We ran r2SCAN+rVV10 on cesium cerium copper sulfide (CsCeCuS₃) [Cmcm] (at 600 K) and found that its upper cut-off frequency enclosing 50% of the integrated spectral thermal conductivity κ(ω) for 100 nm grains is 55 1/cm and its upper cut-off frequency enclosing 90% of the integrated spectral thermal conductivity κ(ω) for 100 nm grains is 144 1/cm.
We ran r2SCAN+rVV10 on FSb₃Sr₅ [I4/mcm] (at 600 K) and found that its upper cut-off frequency enclosing 50% of the integrated spectral thermal conductivity κ(ω) for 100 nm grains is 44 1/cm and its upper cut-off frequency enclosing 90% of the integrated spectral thermal conductivity κ(ω) for 100 nm grains is 118 1/cm.
When potassium sodium telluride (KNaTe) [Pnma] (at 300 K) is calculated with r2SCAN+rVV10, the upper cut-off frequency enclosing 50% of the integrated spectral thermal conductivity κ(ω) for 100 nm grains is 40 1/cm and the upper cut-off frequency enclosing 90% of the integrated spectral thermal conductivity κ(ω) for 100 nm grains is 75 1/cm.
We ran r2SCAN on orthorhombic Ca₂Si [Pnma] (at 300 K) and found that its upper cut-off frequency enclosing 50% of the integrated spectral thermal conductivity κ(ω) for 100 nm grains is 76 1/cm and its upper cut-off frequency enclosing 90% of the integrated spectral thermal conductivity κ(ω) for 100 nm grains is 198 1/cm.